First-principles data

Q: What does DFT-r2SCAN give for hexagonal tungsten bronze-type aluminum fluoride (absolute temperature 600 K)?
A: The lattice thermal conductivity is 5.8 W m-1 K-1, the isotope-pure lattice thermal conductivity (LTC) is 5.8 W m-1 K-1, the lattice thermal conductivity at a crystallite size of 100 nm is 5.3 W m-1 K-1, the lattice thermal diffusivity αL is 1.9 mm²/s, the CV is 3.12 MJ/(m³ K) and the heat-capacity-weighted mean anharmonic linewidth relative to frequency (%) is 2.8.

Task: estimate the DFT-r2SCAN result for Zr2BaO5 (C2/m) (absolute temperature 300 K).
Answer: lattice thermal conductivity 1.8 W m-1 K-1, isotope-pure lattice thermal conductivity (LTC) 1.8 W m-1 K-1, lattice thermal conductivity at a crystallite size of 100 nm 1.6 W m-1 K-1, lattice thermal diffusivity αL 0.84 mm²/s, CV 2.18 MJ/(m³ K) and heat-capacity-weighted mean anharmonic linewidth relative to frequency (%) 4.9

Q: What does DFT-r2SCAN give for KGd2CuS4 (Cmcm) (at 600 K)?
A: The lattice thermal conductivity is 1.4 W m-1 K-1, the isotope-pure lattice thermal conductivity (LTC) is 1.4 W m-1 K-1, the lattice thermal conductivity at a crystallite size of 100 nm is 1.1 W m-1 K-1, the lattice thermal diffusivity αL is 0.81 mm²/s, the CV is 1.75 MJ/(m³ K) and the heat-capacity-weighted mean anharmonic linewidth relative to frequency (%) is 5.1.

Task: estimate the r2SCAN+U result for CrCoF6 (P-1) (absolute temperature 300 K).
Answer: lattice thermal conductivity 9.8 W m-1 K-1, isotope-pure lattice thermal conductivity (LTC) 9.8 W m-1 K-1, lattice thermal conductivity at a crystallite size of 100 nm 7.4 W m-1 K-1, lattice thermal diffusivity αL 3.4 mm²/s, CV 2.91 MJ/(m³ K) and heat-capacity-weighted mean anharmonic linewidth relative to frequency (%) 2.0

Task: estimate the r2SCAN+U result for IrCrYO6 (P-31c) (absolute temperature 300 K).
Answer: lattice thermal conductivity (κl) along [100] 8.4 W m-1 K-1, κ_lat (b axis) 8.4 W m-1 K-1 and c-axis phonon thermal conductivity kph 6.6 W m-1 K-1

Task: estimate the DFT-r2SCAN result for K2PbO3 (potassium plumbate) (P6_3/mcm) (absolute temperature 300 K).
Answer: lattice thermal conductivity (κl) along [100] 4.2 W m-1 K-1, κ_lat (b axis) 4.2 W m-1 K-1 and c-axis phonon thermal conductivity kph 2.5 W m-1 K-1

Task: estimate the r2SCAN+rVV10 result for Ba2ZnBiP (P21/m) (at 300 K).
Answer: lattice thermal conductivity (κl) along [100] 0.98 W m-1 K-1, κ_lat (b axis) 2.7 W m-1 K-1 and c-axis phonon thermal conductivity kph 1.1 W m-1 K-1

Task: estimate the DFT-r2SCAN result for BeHgS2 (I-42d) (absolute temperature 600 K).
Answer: lattice thermal conductivity 1.0 W m-1 K-1, isotope-pure lattice thermal conductivity (LTC) 1.0 W m-1 K-1, lattice thermal conductivity at a crystallite size of 100 nm 0.89 W m-1 K-1, lattice thermal diffusivity αL 0.51 mm²/s, CV 2.06 MJ/(m³ K) and heat-capacity-weighted mean anharmonic linewidth relative to frequency (%) 7.0

Task: estimate the DFT-r2SCAN result for La4N2S3 (C2/c) (at 300 K).
Answer: lattice thermal conductivity 1.8 W m-1 K-1, isotope-pure lattice thermal conductivity (LTC) 1.8 W m-1 K-1, lattice thermal conductivity at a crystallite size of 100 nm 1.3 W m-1 K-1, lattice thermal diffusivity αL 1.2 mm²/s, CV 1.57 MJ/(m³ K) and heat-capacity-weighted mean anharmonic linewidth relative to frequency (%) 2.7

Task: estimate the r2SCAN+rVV10 result for SnHgCu2TeSe3 (Cm) (absolute temperature 300 K).
Answer: lattice thermal conductivity 1.7 W m-1 K-1, isotope-pure lattice thermal conductivity (LTC) 1.7 W m-1 K-1, lattice thermal conductivity at a crystallite size of 100 nm 1.0 W m-1 K-1, lattice thermal diffusivity αL 1.1 mm²/s, CV 1.56 MJ/(m³ K) and heat-capacity-weighted mean anharmonic linewidth relative to frequency (%) 4.3

Q: What does DFT-r2SCAN give for BaCrSe2F (P21/m) (at 300 K)?
A: The lattice thermal conductivity is 2.6 W m-1 K-1, the isotope-pure lattice thermal conductivity (LTC) is 2.6 W m-1 K-1, the lattice thermal conductivity at a crystallite size of 100 nm is 1.9 W m-1 K-1, the lattice thermal diffusivity αL is 1.5 mm²/s, the CV is 1.68 MJ/(m³ K) and the heat-capacity-weighted mean anharmonic linewidth relative to frequency (%) is 2.0.

Q: What does DFT-r2SCAN give for Ca4IrO6 (R-3c) (at 300 K)?
A: The lattice thermal conductivity (κl) along [100] is 3.1 W m-1 K-1, the κ_lat (b axis) is 3.1 W m-1 K-1 and the c-axis phonon thermal conductivity kph is 5.6 W m-1 K-1.

Q: What does DFT-r2SCAN give for EuTiO3Cl (C2/m) (at 600 K)?
A: The lattice thermal conductivity (κl) along [100] is 2.1 W m-1 K-1, the κ_lat (b axis) is 2.9 W m-1 K-1 and the c-axis phonon thermal conductivity kph is 1.2 W m-1 K-1.

Q: What does DFT-r2SCAN give for InNbTe2O8 (Pca2_1) (absolute temperature 600 K)?
A: The lattice thermal conductivity (κl) along [100] is 1.3 W m-1 K-1, the κ_lat (b axis) is 0.76 W m-1 K-1 and the c-axis phonon thermal conductivity kph is 1.6 W m-1 K-1.

Q: What does DFT-r2SCAN give for ordered Ge0.5Si0.5O2 (I-4) (absolute temperature 300 K)?
A: The lattice thermal conductivity is 12 W m-1 K-1, the isotope-pure lattice thermal conductivity (LTC) is 12 W m-1 K-1, the lattice thermal conductivity at a crystallite size of 100 nm is 8.9 W m-1 K-1, the lattice thermal diffusivity αL is 6.9 mm²/s, the CV is 1.74 MJ/(m³ K) and the heat-capacity-weighted mean anharmonic linewidth relative to frequency (%) is 1.7.

Q: What does DFT-r2SCAN give for InPO4·2H2O (P2_1/c) (absolute temperature 300 K)?
A: The c-axis phonon thermal conductivity kph is 2.0 W m-1 K-1.

Task: estimate the DFT-r2SCAN result for Al2S3 (aluminum sulfide) (R-3c) (absolute temperature 600 K).
Answer: lattice thermal conductivity 5.2 W m-1 K-1, isotope-pure lattice thermal conductivity (LTC) 5.2 W m-1 K-1, lattice thermal conductivity at a crystallite size of 100 nm 4.3 W m-1 K-1, lattice thermal diffusivity αL 2.2 mm²/s, CV 2.31 MJ/(m³ K) and heat-capacity-weighted mean anharmonic linewidth relative to frequency (%) 2.7

Task: estimate the DFT-r2SCAN result for alpha-ZrBa2F8 (absolute temperature 300 K).
Answer: lattice thermal conductivity 1.2 W m-1 K-1, isotope-pure lattice thermal conductivity (LTC) 1.2 W m-1 K-1, lattice thermal conductivity at a crystallite size of 100 nm 1.1 W m-1 K-1, lattice thermal diffusivity αL 0.48 mm²/s, CV 2.45 MJ/(m³ K) and heat-capacity-weighted mean anharmonic linewidth relative to frequency (%) 5.5

Task: estimate the r2SCAN+rVV10 result for AgCuCdSiTe4 (I-4) (at 300 K).
Answer: lattice thermal conductivity 1.9 W m-1 K-1, isotope-pure lattice thermal conductivity (LTC) 1.9 W m-1 K-1, lattice thermal conductivity at a crystallite size of 100 nm 1.1 W m-1 K-1, lattice thermal diffusivity αL 1.4 mm²/s, CV 1.36 MJ/(m³ K) and heat-capacity-weighted mean anharmonic linewidth relative to frequency (%) 3.0

Task: estimate the r2SCAN+rVV10 result for TaCl4 (tantalum tetrachloride) (C2/m) (absolute temperature 300 K).
Answer: lattice thermal conductivity 3.4 W m-1 K-1, isotope-pure lattice thermal conductivity (LTC) 3.4 W m-1 K-1, lattice thermal conductivity at a crystallite size of 100 nm 2.6 W m-1 K-1, lattice thermal diffusivity αL 2.1 mm²/s, CV 1.57 MJ/(m³ K) and heat-capacity-weighted mean anharmonic linewidth relative to frequency (%) 2.0

Task: estimate the DFT-r2SCAN result for low-temperature libethenite (copper hydroxyphosphate) (absolute temperature 300 K).
Answer: c-axis phonon thermal conductivity kph 1.4 W m-1 K-1

Task: estimate the r2SCAN+rVV10 result for BaGeSe2 (Pmc2_1) (absolute temperature 600 K).
Answer: lattice thermal conductivity (κl) along [100] 1.2 W m-1 K-1, κ_lat (b axis) 0.91 W m-1 K-1 and c-axis phonon thermal conductivity kph 0.85 W m-1 K-1

Q: What does r2SCAN+U give for YCrTiO5 (Pbam) (at 600 K)?
A: The lattice thermal conductivity is 3.0 W m-1 K-1, the isotope-pure lattice thermal conductivity (LTC) is 3.1 W m-1 K-1, the lattice thermal conductivity at a crystallite size of 100 nm is 2.7 W m-1 K-1, the lattice thermal diffusivity αL is 0.91 mm²/s, the CV is 3.35 MJ/(m³ K) and the heat-capacity-weighted mean anharmonic linewidth relative to frequency (%) is 4.4.

Task: estimate the r2SCAN+U+rVV10 result for WCl3 (tungsten(III) chloride) (P1) (absolute temperature 300 K).
Answer: lattice thermal conductivity 0.91 W m-1 K-1, isotope-pure lattice thermal conductivity (LTC) 0.93 W m-1 K-1, lattice thermal conductivity at a crystallite size of 100 nm 0.69 W m-1 K-1, lattice thermal diffusivity αL 0.56 mm²/s, CV 1.63 MJ/(m³ K) and heat-capacity-weighted mean anharmonic linewidth relative to frequency (%) 1.3